DFT results

When ScNiAs2 (P-3m1) is calculated with DFT-r2SCAN, the unit-cell volume is 68.36 Å³ and the number of formula units Z is 1.
When LuCuC (lutetium copper carbide) (P4$_{2}$/mmc, No. 131) is calculated with PET-OMat-S (machine-learned potential), the unit-cell volume is 90.22 Å³ and the number of formula units Z is 2.
We ran DFT-r2SCAN on LaNb7O12 (P21/c) and found that its unit-cell volume (Z = 4) is 997.6 Å³ and its volume per atom is 12.47 Å³.
When Li$_{2}$PbI$_{4}$ (lithium lead iodide) (Imma, No. 74) is calculated with DFT-r2SCAN, the unit-cell volume is 1014 Å³ and the number of formula units Z is 4.
When InSnCl3 (R-3) is calculated with r2SCAN+rVV10, the unit-cell volume (hexagonal axes, Z = 6) is 909.0 Å³.
We ran r2SCAN+rVV10 on SrMgSnSe$_{4}$ (strontium magnesium tin selenide) (Fdd2, No. 43) and found that its unit-cell volume (Z = 32) is 6411 Å³.
We ran DFT-PBEsol on BaMoWO$_{6}$ (barium molybdenum tungsten oxide) (P312, No. 149) and found that its unit-cell volume (9 atoms) is 136.7 Å³ and its volume per atom is 15.19 Å³.
We ran GFN1-xTB (tight binding) on GaAl3P3As (Pmm2) and found that its unit-cell volume is 173.5 Å³, its number of formula units Z is 1 and its volume per atom is 21.69 Å³.
When rutile nickel difluoride is calculated with DFT-PBEsol, the unit-cell volume is 65.46 Å³ and the number of atoms in the cell is 6.
We ran r2SCAN+D3(BJ) on Al$_{4}$S$_{4}$TeSe (Cm, No. 8) and found that its unit-cell volume is 449.3 Å³ and its number of formula units Z is 2.
When intermetallic MnReAl$_{10}$ (Imm2, No. 44) is calculated with DFT-r2SCAN, the unit-cell volume (24 atoms) is 345.8 Å³.
When Na3Ac3US8 (R-3m, No. 166) is calculated with r2SCAN+rVV10, the unit-cell volume (hexagonal axes, 45 atoms) is 1252 Å³.
We ran DFT-PBE on caesium calcium bromide (P6$_{3}$/mmc, No. 194) and found that its unit-cell volume is 400.2 Å³ and its number of formula units Z is 2.
When CoGeVO$_{4}$ (Pnma, No. 62) is calculated with PBE+U, the unit-cell volume (28 atoms) is 331.5 Å³.
When Fe2BiNbO6 (R3) is calculated with r2SCAN+rVV10, the unit-cell volume (hexagonal axes, Z = 3) is 355.2 Å³.
We ran DFT-PBEsol on Zn$_{8}$Se$_{3}$Te$_{5}$ (P3m1, No. 156) and found that its unit-cell volume is 411.8 Å³ and its number of formula units Z is 1.
We ran r2SCAN+rVV10 on BaGeH (Cmcm, No. 63) and found that its unit-cell volume is 286.8 Å³, its number of formula units Z is 4 and its volume per atom is 23.90 Å³.
We ran DFT-r2SCAN on In$_{3}$AlAs$_{2}$PSb (Amm2, No. 38) and found that its unit-cell volume is 446.9 Å³ and its number of formula units Z is 2.
When V (Im-3m) is calculated with vdW-DF3-opt2, the unit-cell volume is 26.21 Å³ and the number of atoms in the cell is 2.
We ran r2SCAN+rVV10 on La$_{2}$NIBr$_{2}$ (C2/m, No. 12) and found that its unit-cell volume is 717.6 Å³ and its number of atoms in the cell is 24.
When PbNi$_{2}$O$_{3}$ (lead nickel oxide) (Cmmm, No. 65) is calculated with DFT-r2SCAN, the unit-cell volume is 161.7 Å³ and the number of formula units Z is 2.
When LuTaRu$_{2}$Ge$_{2}$ (lutetium tantalum ruthenium germanide) (P-62m, No. 189) is calculated with DFT-PBE, the unit-cell volume is 299.2 Å³ and the number of atoms in the cell is 18.
When Hg$_{5}$Zn$_{2}$Se$_{3}$Te$_{4}$ (R3m, No. 160) is calculated with Stillinger-Weber (force field), the unit-cell volume (hexagonal axes, 42 atoms) is 1248 Å³.
We ran DFT-r2SCAN on YCo$_{4}$B (yttrium cobalt boride) (P6/mmm, No. 191) and found that its unit-cell volume is 147.7 Å³, its number of formula units Z is 2 and its volume per atom is 12.31 Å³.
We ran DFT (LDA) on intermetallic Mn$_{3}$Ir (Pm-3m, No. 221) (remark: doubtful) and found that its unit-cell volume (Z = 1) is 44.45 Å³.
We ran PET-MAD-S 1.6 (machine-learned potential) on stannic oxide (P3$_{1}$21, No. 152) and found that its unit-cell volume is 150.7 Å³ and its number of formula units Z is 3.
We ran PET-OMat-S (machine-learned potential) on intermetallic Co$_{3}$Au$_{3}$Sn$_{2}$ (R3m, No. 160) and found that its unit-cell volume (hexagonal axes, 24 atoms) is 423.7 Å³.
When silver monofluoride (P6$_{3}$/mmc, No. 194) is calculated with HISS (remark: doubtful: it relaxed to a cell whose proportions differ from the given one's by over 8%), the unit-cell volume (4 atoms) is 59.92 Å³.
When PbTi2SnO6 (C2/m) is calculated with r2SCAN+rVV10, the unit-cell volume (Z = 4) is 570.0 Å³ and the volume per atom is 14.25 Å³.
When Nb$_{3}$Ru$_{3}$SnGeSi$_{2}$ (Pm, No. 6) is calculated with rev-vdW-DF2, the unit-cell volume is 172.0 Å³ and the number of atoms in the cell is 10.
We ran DFT-r2SCAN on GeMo$_{2}$N$_{4}$ (Aea2, No. 41) and found that its unit-cell volume (112 atoms) is 1285 Å³.
We ran r2SCAN+rVV10 on GaHfTaO$_{6}$ (gallium hafnium tantalum oxide) (P312, No. 149) and found that its unit-cell volume (Z = 1) is 100.9 Å³.